* Cd₄FeOTe₄ (No. 82): DFT (r2SCAN) volume of the conventional unit cell (20 atoms) 581.8 Å³, volume per atom 29.09 Å³
* CaSb₂ (calcium diantimonide) (No. 11): r²SCAN+rVV10 volume of the conventional unit cell (6 atoms) 172.4 Å³
* Sn₄Te₃Se (No. 5): hybrid DFT (HSE06) volume of the conventional unit cell 508.4 Å³, number of formula units Z 2
* SnGe₂ (No. 74): DFT-PBEsol volume of the conventional unit cell 318.7 Å³, number of formula units Z 4
* TiNb3C2 (P3m1): DFT-PBEsol volume of the conventional unit cell 81.17 Å³, number of formula units Z 1, volume per atom 13.53 Å³
* Cd₂Si₂PAs₃ (No. 5): DFT (LDA) volume of the conventional unit cell 359.9 Å³, number of formula units Z 2, volume per atom 22.50 Å³
* Ba₂SrHfTi₂O₉ (No. 65): DFT-PBEsol volume of the conventional unit cell (Z = 2) 387.2 Å³, volume per atom 12.91 Å³
* Cs₂AgBiCl₆ (cesium silver bismuth chloride) (No. 139): DFT-PBEsol volume of the conventional unit cell 606.7 Å³, number of atoms in the cell 20
* YCu2ScTeSe3 (P63mc): hybrid DFT (HSE06) volume of the conventional unit cell (Z = 2) 380.5 Å³
* BeHgMnSe₃ (No. 44): DFT-PBEsol (remark: not the ground state) volume of the conventional unit cell (12 atoms) 274.9 Å³, volume per atom 22.91 Å³
* Al₄As₃P (No. 215): DFT-PBE volume of the conventional unit cell 182.7 Å³, number of atoms in the cell 8
* VF₃ (vanadium(III) fluoride) (No. 221): optB88-vdW volume of the conventional unit cell 57.21 Å³, number of atoms in the cell 4
* SiO₂ (silica) (No. 198): BKS (force field) volume of the conventional unit cell 337.4 Å³, number of formula units Z 8
* ThNbGe (No. 129): DFT (r2SCAN) volume of the conventional unit cell 136.8 Å³, number of atoms in the cell 6
* MgZr₃N (No. 221): N12 volume of the conventional unit cell (5 atoms) 89.71 Å³
* Cs₈Rb₂KNaAs₄ (No. 44): PET-OMAD-S (machine-learned potential) volume of the conventional unit cell 1354 Å³, number of atoms in the cell 32
* Cd₂STe (No. 123): DFT-PBE volume of the conventional unit cell (4 atoms) 99.06 Å³, volume per atom 24.76 Å³
* TaNbAu (No. 129): DFT (r2SCAN) volume of the conventional unit cell (6 atoms) 106.2 Å³
* wurtzite aluminum antimonide: DFT (r2SCAN) volume of the conventional unit cell 118.2 Å³, number of atoms in the cell 4
* Eu₃(PO₄)₂ (europium(II) phosphate) (No. 164): DFT (r2SCAN) volume of the conventional unit cell 176.7 Å³, number of atoms in the cell 13
* B2 PtTi (No. 221): DFT-PBEsol volume of the conventional unit cell 30.94 Å³, number of atoms in the cell 2, volume per atom 15.47 Å³
* MnPd₅As (No. 123): DFT (r2SCAN) volume of the conventional unit cell (7 atoms) 109.0 Å³
* PtSi₂O₆ (No. 147): DFT (r2SCAN) volume of the conventional unit cell 794.9 Å³, number of atoms in the cell 54, volume per atom 14.72 Å³
* Sc₄YN₅ (No. 166): DFT (LDA) volume of the conventional unit cell (hexagonal axes) 345.3 Å³, number of formula units Z 3
* In₂SbAs (No. 115): DFT-PBE volume of the conventional unit cell 131.7 Å³, number of formula units Z 1, volume per atom 32.93 Å³
* Na₂Au₄CdS₄ (No. 72): PET-MAD-S 1.6 (machine-learned potential) volume of the conventional unit cell (44 atoms) 993.6 Å³
* ZrTaC₂ (No. 227): PW91 volume of the conventional unit cell 774.1 Å³, number of atoms in the cell 64
* Au2Al2SSe3 (C2): r²SCAN50 volume of the conventional unit cell 367.9 Å³, number of formula units Z 2, volume per atom 23.00 Å³
* YCoAl₁₁ (No. 12): DFT (r2SCAN) volume of the conventional unit cell (Z = 2) 423.5 Å³
* BiMn(BO₃)₂ (No. 2): r²SCAN+U volume of the conventional unit cell (Z = 1) 108.9 Å³, volume per atom 10.89 Å³
* Cs₂Cd₃S₄ (No. 5): DFT (r2SCAN) volume of the conventional unit cell 1607 Å³, number of formula units Z 6
* MnPtF₆ (No. 148): r²SCAN+U volume of the conventional unit cell (hexagonal axes, Z = 3) 317.8 Å³